Calculated properties

Compound  Space group  Case  Functional  Remark  Result
BaB$_2$C$_4$  Cmcm  -  r2SCAN+rVV10  -  density 3.68 g/cm³; cohesive energy 6.81 eV/atom; states at Fermi level 0.039 per eV per atom
perovskite potassium tantalate  -  -  rev-vdW-DF2  -  lowest optical phonon at the zone centre (negative if imaginary) 82.56 cm⁻¹
Ta$_3$CdBaTl$_3$O$_{14}$  R$\bar{3}$m  (11$\bar{2}$0) surface  DFT (r2SCAN)  a learned potential puts a cut that couldn't be used 0.09 J/m² lower  surface semilocal ionisation energy 6.83 eV; surface semilocal electron affinity 5.47 eV
OsLi$_6$O$_6$  R$\bar{3}$  -  hybrid DFT (HSE06)  -  computed least direct gap 1.47 eV
Co3CuAl2  P4mm  (110) surface, 5.9 Å film  r2SCAN+rVV10  -  density of states within about 0.2 eV of the Fermi level 0.625 states/eV per atom; spin polarisation near the Fermi level -52.19 %; largest spin moment on one atom 1.758 μB
Rh (001) coating on La-terminated La$_2$SiO$_5$ (010) (X1 oxyorthosilicate type)  -  -  r2SCAN+rVV10  this method failed a lab check: a work of adhesion's change between two substrates  work of separation 1.28 J/m²; work of adhesion (at most twice the metal's surface energy) 1.28 J/m²; contact angle 126 degrees
Nb$_2$SrBa$_3$O$_9$  P$\bar{3}$m1  (01$\bar{1}$1) surface, Ba termination above O, from the bulk band edges  hybrid DFT (HSE06)  -  surface ionization energy 4.74 eV
Rb$_2$PbC$_2$O$_6$  R$\bar{3}$m  -  DFT (r2SCAN)  -  field gradient Vzz (C) 2.94 ×10²¹ V/m²; field gradient's asymmetry (C) 0.00; field gradient Vzz (O) -12.9 ×10²¹ V/m²; field gradient's asymmetry (O) 0.93; quadrupole coupling size (O) 7.96 MHz; highest NQR line (O) 2.13 MHz
Ga$_2$CuAsS$_2$  I$\bar{4}$m2  F$_{S}$, under the most favorable growth conditions for the defect  r2SCAN with HSE06 band edges  further charges may be stable  formation energy with Fermi level at valence band top (charge +1) 0.94 eV; formation energy with Fermi level at valence band top (charge 0) 1.88 eV; formation energy with Fermi level at valence band top (charge -1) 2.76 eV
Sn$_2$Zn$_2$Cu$_4$SeS$_7$  Cc  dopants far apart  rSCAN  -  computed gap between filled and empty levels 0.407 eV
ScBiTe$_3$  R3m  -  r2SCAN+rVV10  -  bulk modulus 31 GPa
SnNaCsI$_6$  P312  -  r2SCAN+rVV10  -  nearest neighbours (Sn–I) 2.88 Å; nearest neighbours (Na–I) 3.13 Å; nearest neighbours (Cs–I) 3.77 Å
Mo$_2$Pr$_2$C$_3$  P2$_1$/c  Va$_{C}^{0}$  DFT (r2SCAN)  4f moments left out  change of the net moment by a vacancy 0.00 μB
SnPdScLi  F$\bar{4}$3m  -  DFT (r2SCAN)  -  energy above hull 0.0 meV/atom; cohesive energy 4.07 eV/atom; density 6.72 g/cm³; formation energy with spin-orbit coupling -0.830 eV/atom
Ni$_4$VNb  Cmmm  -  DFT-PBEsol  doubtful: it relaxed to a cell whose proportions differ from the given one's by over 8%  density of states within about 0.4 eV of the Fermi level 0.743 states/eV per atom; highest zone-centre vibration of the computed cell 281.5 cm⁻¹; energy of mixing from NbNi2 and VNi2 in the I4/mmm structure 18.65 meV/atom
ZnBe3Se4  P-43m  -  DFT (r2SCAN)  -  refractive index 2.403
NaSnO$_5$As  C2/c  -  DFT (r2SCAN)  -  hole mass (at 6° from c) 2.4 m_e; hole mass (at 6° from the normal to the bc plane) 8.0 m_e; hole mass (along b) 19 m_e
fluorite-type PtSn2  Fm-3m  -1.2% biaxial strain in the (110) plane  OFR2  -  density of states within about 0.2 eV of the Fermi level 0.333 states/eV per atom; mean Fermi velocity 8.739 10⁵ m/s; energy relative to the unstrained cell 3.215 meV/atom; mean in-plane stress, positive in tension -1.365 GPa
a-Si$_{0.9}$Al$_{0.1}$O$_{1.95}$ on Si  -  -  DFT (r2SCAN)  a learned potential made the glass; this method failed its lab check  insulator density 2.259 g/cm³; insulator's optical permittivity 2.162
SrLa2Ta2N6  I4/mmm  at 300 K  DFT (r2SCAN)  -  lattice thermal conductivity 5.2 W/(m K); isotopically pure lattice thermal conductivity 5.2 W/(m K); lattice thermal conductivity in 100 nm grains 4.2 W/(m K); lattice thermal diffusivity 2.4 mm²/s; isochoric heat capacity 2.17 MJ/(m³ K); heat capacity weighted anharmonic linewidth percent of frequency 2.4
Bi$_2$Sb$_2$S$_3$Se$_3$  Pmc2$_1$  ultrathin sheet, 1L nanosheet  r2SCAN+D3(BJ)+SOC  -  cleavage energy 0.51 J/m²
AlAg$_4$Ca  Cmmm  -  DFT (r2SCAN)  metallic, and in good metals electrons carry most of the heat  bulk over shear modulus 2.57; longitudinal sound speed 4.14 km/s; transverse sound speed 2.10 km/s; mean sound speed 2.35 km/s; Debye temperature 258 K; minimum lattice thermal conductivity 0.63 W/(m K)
Be$_2$Si$_2$As$_3$P  C2  temperature: 300, mass of: P, mass: 74.9  Boltzmann equation in the hybrid HSE06, with P's mass set to 74.9  -  mean lattice thermal conductivity at 300 K by the Boltzmann equation in HSE06, with one element's mass changed 143.11 W/(m K); lattice thermal conductivity in its best direction at 300 K by the Boltzmann equation in HSE06, with one element's mass changed 153.42 W/(m K); lattice thermal conductivity in its worst direction at 300 K by the Boltzmann equation in HSE06, with one element's mass changed 137.82 W/(m K); ratio of the best direction's lattice thermal conductivity to the worst's at 300 K by the Boltzmann equation in HSE06, with one element's mass changed 1.11; mean lattice thermal conductivity with one isotope of each element at 300 K by the Boltzmann equation in HSE06, with one element's mass changed 144.68 W/(m K); mean width of the phonons, as a share of their frequency, at 300 K by the Boltzmann equation in HSE06, with one element's mass changed 0.18 %
PdCo$_8$Hf$_3$  R3m  -  DFT (r2SCAN)  -  mean Bader charge (Hf) 1.53 e; mean Bader charge (Co) -0.48 e; mean Bader charge (Pd) -0.75 e
Y4AsSe3  Cmmm  -  DFT (r2SCAN)  -  plasma frequency 4.53 eV; rms Fermi velocity 6.85 ×10⁵ m/s; resistivity times mean free path 17.5 ×10⁻¹⁶ Ω m²; lowest plasma frequency 4.26 eV; highest plasma frequency 4.77 eV; resistivity times mean free path along best axis 16.2 ×10⁻¹⁶ Ω m²
AlTl$_2$KF$_6$  Fm$\bar{3}$m  -  hybrid DFT (HSE06)  -  computed least direct gap 5.86 eV; computed band gap with spin-orbit coupling 5.62 eV; computed least direct gap with spin-orbit coupling 5.62 eV
CrMgS$_2$  C2/c  -  DFT (r2SCAN)  -  spin polarisation of a current along its best direction 0.00 %; largest altermagnetic splitting 0.00 eV; mean altermagnetic splitting 0.000 eV; lead of the best altermagnetic order over the best other -15.3 meV per magnetic atom
AgY$_2$O$_2$  I4/mmm  -  DFT-PBEsol  without LO-TO splitting  highest zone-center phonon frequency 524 cm⁻¹
ZrMg$_4$N$_4$  P$\bar{1}$  Ce$_{Zr}$  r2SCAN with HSE06 band edges  -  zero phonon line (electron capture at charge +1) 1.65 eV; relaxation energy (electron capture at charge +1) 0.44 eV; mean phonon energy (electron capture at charge +1) 67 meV; lower bound on the Huang Rhys factor (electron capture at charge +1) 6.6; classical barrier to nonradiative capture (electron capture at charge +1) 0.82 eV; emission peak if radiative (electron capture at charge +1) 1.20 eV
AuAgMgSr  R3m  -  DFT (r2SCAN)  -  resistivity times mean free path along worst axis 24.2 ×10⁻¹⁶ Ω m²
Mg$_{0.3125}$Hg$_{0.6875}$Te/CdTe$_{0.875}$Se$_{0.125}$ heterostructure, pseudomorphic on CdTe(001)  -  -  HSE06 + spin-orbit coupling  -  electron barrier from the first layer into the second 0.438 eV; hole barrier from the first layer into the second 0.179 eV; computed first layer's gap 0.524 eV; computed second layer's gap 1.141 eV
Ga$_2$AgLa$_4$  R$\bar{3}$m  -  DFT (r2SCAN)  -  width of hyperbolic range 0.00 eV; mean interband ε2 from 800 to 2500 nm 35